DFT results

CdNi2F9 [P3] by r2SCAN+U → cell volume 145.4 Å³, number of formula units Z 1, volume per atom 12.12 Å³
ordered Nb0.5Ta0.5MoS4 [P-6m2, no. 187] by LDA → cell volume 212.5 Å³, number of atoms in the cell 12
Ta2CrMn2Co [C2/m, no. 12] by PBEsol → cell volume (12 atoms) 152.7 Å³
CeMgSn2 [I-42m] by r2SCAN → cell volume (Z = 8) 854.7 Å³, volume per atom 26.71 Å³
chalcopyrite CdGeAs2 [I-42d] by MS1 → cell volume (16 atoms) 408.4 Å³
orthorhombic FeGaO3 [Pna21] by r2SCAN+U → cell volume (40 atoms) 418.4 Å³
AlB2-type MgB2 [P6/mmm] by r2SCAN → cell volume (Z = 1) 28.56 Å³
tetragonal zirconium trialuminide by PET-MAD-S 1.6 (machine-learned potential) → cell volume 276.8 Å³, number of atoms in the cell 16